According to MACE-MPA-0 (machine-learned potential), CaYO4 (calcium yttrium oxide) (Cm) has a unit-cell volume (Z = 2) of 170.5 Å³.
According to r²SCAN, MnV2O4 (manganese vanadium oxide) (I4_1/amd) has a cell volume (28 atoms) of 304.4 Å³.